{"formula": "cesium gold phosphide Cs3Au3P2", "sg": "R-3m", "xc": "GGA-PBEsol", "cell volume (hexagonal axes) [Å³]": 740.9, "number of atoms in the cell": 24}
{"formula": "La3PSe3", "sg": "Pm-3m", "xc": "r2SCAN+rVV10", "unit cell volume (7 atoms) [Å³]": 219.4, "volume per atom [Å³]": 31.34}
{"formula": "hafnium vanadium oxide HfV4O12", "sg": "P21", "xc": "HSE", "unit-cell volume (Z = 2) [Å³]": 638.2}
{"formula": "Hf4Ta4TeSe3", "sg": "I4mm", "xc": "rVV10", "cell volume [Å³]": 520.1, "number of formula units Z": 2}
{"formula": "SnZrCl6", "sg": "R-3", "xc": "r²SCAN", "unit cell volume (hexagonal axes) [Å³]": 673.1, "number of atoms in the cell": 24}
{"formula": "strontium scandium oxide SrSc2O", "sg": "R-3m", "xc": "r²SCAN", "cell volume (hexagonal axes) [Å³]": 257.6, "number of atoms in the cell": 12, "volume per atom [Å³]": 21.47}
{"formula": "MgGa6Sn intermetallic", "sg": "P4/mmm", "xc": "r²SCAN", "volume of the unit cell (Z = 1) [Å³]": 153.8}
{"formula": "ZrMoCN", "sg": "R3m", "xc": "LAK", "cell volume (hexagonal axes, Z = 3) [Å³]": 139.5}
{"formula": "Ca3Cu2O4Cl2", "sg": "I4/mmm", "xc": "r2SCAN+D3(BJ)", "conventional cell volume (22 atoms) [Å³]": 310.1}
{"formula": "samarium beryllium scandium sulfide SmBe2ScS5", "sg": "Pnma", "xc": "r2SCAN+rVV10", "unit cell volume [Å³]": 656.3, "number of atoms in the cell": 36}
{"formula": "TiTaTc intermetallic", "sg": "P4mm", "xc": "r²SCAN", "unit-cell volume [Å³]": 96.12, "number of formula units Z": 2}
{"formula": "α-Ti", "sg": "P63/mmc", "xc": "PET-OMat-S (machine-learned potential)", "unit-cell volume (2 atoms) [Å³]": 34.66}